Calculated properties

MnSc$_{6}$O$_{12}$ (R-3); r2SCAN+U; size of the Sc NMR quadrupolar coupling C$_{Q}$: 9.10 MHz; highest nuclear quadrupole resonance frequency of scandium: 1.92 MHz
anatase titanium dioxide, substitutional yttrium on the titanium site complexed with substitutional yttrium on the titanium site; r2SCAN meta-GGA; binding energy of the complex for (Y$_{Ti}$–Y$_{Ti}$)[0] formed from Y$_{Ti}$[0] + Y$_{Ti}$[0] (energy released on pairing): -0.04 eV; binding energy of the complex for (Y$_{Ti}$–Y$_{Ti}$)[-] formed from Y$_{Ti}$[-] + Y$_{Ti}$[0] (energy released on pairing): 0.03 eV; binding energy of the complex for (Y$_{Ti}$–Y$_{Ti}$)[2-] formed from Y$_{Ti}$[-] + Y$_{Ti}$[-] (energy released on pairing): -0.13 eV
double perovskite LiLa$_{2}$MoO$_{6}$; r2SCAN meta-GGA; modulus of elasticity in shear: 42 GPa; E-modulus: 111 GPa
tetragonal BaNb$_{4}$O$_{6}$ (001)/cubic cadmium sulfide (100); r2SCAN+rVV10; minimum distance across the interface d$_{min}$: 2.31 Å; interface dipole Δ: -0.752 eV
Ca2RuIr3Ga4 (P-4m2); r2SCAN meta-GGA; L* value: 82; CIELAB red-green coordinate a*: 1; color parameter b*: 3; C* value in CIELAB color space: 3
beta-lithium orthotantalate, substitutional nitrogen on the oxygen site, 8f position, fractional coordinates 0.17, 0.38, 0.86, synthesis conditions most favouring the defect; r2SCAN with HSE06 band edges; defect formation energy at the valence band maximum (q = +3): -1.85 eV; defect formation energy at the valence band maximum (q = +2): -0.73 eV; defect formation energy at the valence band maximum (q = 0): 2.32 eV; defect formation energy at the valence band maximum (q = -1): 4.42 eV
Mg$_{3}$Zr$_{3}$N (Fd-3m); r2SCAN meta-GGA; zirconium 4d density of states at the Fermi energy per eV per zirconium atom: 1.11; nitrogen 2p density of states at the Fermi energy per eV per nitrogen atom: 0.084
NbRh (P21/m); DFT (PBEsol); EPC constant λ: 0.589; electronic mean free path at T = 300 K: 4.789 nm
brannerite-type zinc metavanadate, zinc-on-vanadium antisite; r2SCAN with HSE06 band edges; triple acceptor level (2-/3-) above E$_{v}$: 2.15 eV; triple acceptor level (2-/3-) below E$_{c}$: 1.67 eV
C$_{40}$H$_{24}$CuN$_{6}$O$_{6}$ (P-1); r2SCAN+rVV10 shifted to the HSE06 gap; principal refractive index at 589 nm (axis inclined 39° to c): 1.66; n(589 nm) at 26° from the b axis: 1.72; refractive index at 589 nm in a direction 27° from the a axis: 2.48
SrAgGe$_{3}$ (I4mm); r2SCAN meta-GGA; lowest ω$_{opt}$(Γ) (< 0 if imaginary): 71.98 cm-1
Ru$_{5}$GeSi$_{4}$ (P4/mmm); TM; cell volume per atom: 12.6 Å³ per atom